{"compound": "sillenite-type Bi₁₂GeO₂₀", "system": "N replacing O (N_O), Wyckoff 8c, x = 0.3, y = 0.3, z = 0.3", "method": "r2SCAN with HSE06 band edges", "remark": "further charges may be stable", "ε(-/3+) − Ev [eV]": 1.25, "Ec − ε(-/3+) [eV]": 2.37}
{"compound": "low quartz (silica)", "system": "N replacing O neighboring S replacing O (N_O–S_O)", "method": "PBE0", "remark": "the host may rearrange around N_O–S_O(+3); N_O–S_O(+3) may not be converged; the host may rearrange around N_O–S_O(+2)", "ε(2+/3+) − Ev [eV]": 0.54}
{"compound": "wurtzite-derived magnesium germanium nitride", "system": "Ge self-interstitial (Geᵢ)", "method": "hybrid DFT (HSE06)", "ε(0/2+) − Ev [eV]": 2.98, "Ec − ε(0/2+) [eV]": 1.16}
{"compound": "cubic Y₃Au₃Sb₄", "space_group": "I4̄3d", "system": "O replacing Sb (O_Sb)", "method": "r2SCAN with HSE06 band edges", "remark": "further charges may be stable", "ε(-/+) − Ev [eV]": 0.50, "Ec − ε(-/+) [eV]": 0.47, "ε(2-/-) − Ev [eV]": 0.77, "Ec − ε(2-/-) [eV]": 0.20, "ε(3-/2-) − Ev [eV]": 0.90, "Ec − ε(3-/2-) [eV]": 0.07}
{"compound": "tetragonal Zr₂Pt₂GaSb", "space_group": "I4̄2d", "system": "Te replacing Sb (Te_Sb)", "method": "hybrid DFT (HSE06)", "ε(0/+) − Ev [eV]": 1.37, "Ec − ε(0/+) [eV]": 0.03}
{"compound": "orthorhombic ZnSnP₁₄", "space_group": "Pnma", "system": "Ge replacing P (Ge_P), Wyckoff 8d, x = 0.02, y = 0.58, z = 0.85", "method": "r2SCAN with HSE06 band edges", "remark": "further charges may be stable", "ε(-/0) − Ev [eV]": 0.56, "Ec − ε(-/0) [eV]": 1.33}
{"compound": "orthorhombic K₂AgSb", "space_group": "Cmcm", "system": "Ba replacing K (Ba_K)", "method": "DD-RSH-CAM", "ε(0/+) − Ev [eV]": 2.04, "Ec − ε(0/+) [eV]": 0.05}
{"compound": "scheelite-type YVO4", "space_group": "I41/a", "system": "Y on V's site", "method": "r2SCAN with HSE06 band edges", "remark": "further charges may be stable", "ε(2-/-) − Ev [eV]": 1.71, "Ec − ε(2-/-) [eV]": 2.69}
{"compound": "diamond (carbon)", "system": "substitutional Ge atom neighboring a substitutional Sn atom (Ge_C–Sn_C)", "method": "DFT (r2SCAN)", "remark": "Ge_C–Sn_C(+2) may not be converged; Ge_C–Sn_C(+1) may not be converged", "ε(+/2+) − Ev [eV]": -0.02}
{"compound": "tetragonal BiIn₂Se₄", "space_group": "P4/nnc", "system": "I replacing Se (I_Se)", "method": "r2SCAN+rVV10 with HSE06 band edges", "remark": "further charges may be stable", "ε(-/+) − Ev [eV]": 1.84, "Ec − ε(-/+) [eV]": 0.46}
{"compound": "corundum (alumina)", "system": "La replacing Al neighboring an O-site vacancy (La_Al–V_O)", "method": "hybrid DFT (HSE06)", "remark": "a lower state of La_Al–v_O(+3) may be missing", "ε(2+/3+) − Ev [eV]": 0.20, "Ec − ε(2+/3+) [eV]": 7.90}
{"compound": "w-boron nitride", "system": "O replacing N (O_N)", "method": "DD-RSH-CAM", "ε(-/+) − Ev [eV]": 5.70, "Ec − ε(-/+) [eV]": 1.67}
{"compound": "orthorhombic lutetium molybdate", "space_group": "Pbcn", "system": "Nb replacing Mo (Nb_Mo), Wyckoff 8d, x = 0.14, y = 0.39, z = 0.38", "method": "r2SCAN with HSE06 band edges", "ε(+/2+) − Ev [eV]": 1.13, "Ec − ε(+/2+) [eV]": 4.35, "ε(-/0) − Ev [eV]": 2.03, "Ec − ε(-/0) [eV]": 3.46}
{"compound": "silicon", "system": "substitutional As atom neighboring a Si self-interstitial (As_Si–Siᵢ)", "method": "DFT (r2SCAN)", "remark": "As_Si–Si_i(0) has rearranged away from the named sites", "ε(0/+) − Ev [eV]": 0.15}
{"compound": "24R-SiC", "space_group": "R3m", "system": "interstitial Si", "method": "r2SCAN with HSE06 band edges", "remark": "further charges may be stable", "ε(2+/4+) − Ev [eV]": 1.12, "Ec − ε(2+/4+) [eV]": 1.49, "ε(+/2+) − Ev [eV]": 2.44, "Ec − ε(+/2+) [eV]": 0.17}
{"compound": "monoclinic hafnium oxide", "system": "Sn replacing Hf neighboring Sn replacing Hf (Sn_Hf–Sn_Hf)", "method": "PBE0", "ε(0/+) − Ev [eV]": 0.58, "ε(2-/0) − Ev [eV]": 4.85}
{"compound": "monoclinic Y(CN₂)F", "space_group": "P2₁/m", "system": "N-site vacancy (V_N), on the 2e position, fractional coordinates 0.56, 0.25, 0.78", "method": "hybrid DFT (HSE06)", "remark": "further charges may be stable", "ε(0/+) − Ev [eV]": 3.94, "Ec − ε(0/+) [eV]": 0.62, "ε(-/0) − Ev [eV]": 4.31, "Ec − ε(-/0) [eV]": 0.24}
{"compound": "tetragonal Ba₄SrO₅", "space_group": "I4/m", "system": "Cl replacing O (Cl_O), Wyckoff site 2b, x = 0, y = 0, z = 0.5", "method": "hybrid DFT (HSE06)", "ε(0/+) − Ev [eV]": 3.49, "Ec − ε(0/+) [eV]": 0.00}
{"compound": "hexagonal lanthanum oxide", "space_group": "P3̄m1", "system": "Hf replacing La neighboring Si replacing La (Hf_La–Si_La)", "method": "DFT (r2SCAN)", "remark": "the host may rearrange around Hf_La–Si_La(+4)", "ε(2+/4+) − Ev [eV]": -0.17}
{"compound": "rhombohedral Sr₇Zr(BO₃)₆", "space_group": "R3̄", "system": "Li replacing Sr (Li_Sr), Wyckoff site 18f, x = 0.04, y = 0.46, z = 0.32", "method": "hybrid DFT (HSE06)", "remark": "further charges may be stable", "ε(-/0) − Ev [eV]": 0.96, "Ec − ε(-/0) [eV]": 4.91}
{"compound": "trigonal Mg₂SeS", "space_group": "P3m1", "system": "H interstitial (Hᵢ)", "method": "hybrid DFT (HSE06)", "ε(-/+) − Ev [eV]": 2.37, "Ec − ε(-/+) [eV]": 1.49}
{"compound": "rhombohedral yttrium(III) telluride", "space_group": "R3̄m", "system": "Li interstitial (Liᵢ)", "method": "r2SCAN+rVV10 with HSE06 band edges", "ε(0/+) − Ev [eV]": 1.48, "Ec − ε(0/+) [eV]": 0.04}
{"compound": "Li3DySb2", "space_group": "P-3m1", "system": "interstitial Sb", "method": "hybrid DFT (HSE06)", "remark": "further charges may be stable; 4f levels left out", "ε(-/0) − Ev [eV]": 0.00, "Ec − ε(-/0) [eV]": 0.12}
{"compound": "alpha-aluminum fluoride", "system": "F self-interstitial (Fᵢ)", "method": "hybrid DFT (HSE06)", "ε(0/+) − Ev [eV]": 1.06, "Ec − ε(0/+) [eV]": 9.46, "ε(-/0) − Ev [eV]": 4.52, "Ec − ε(-/0) [eV]": 6.00}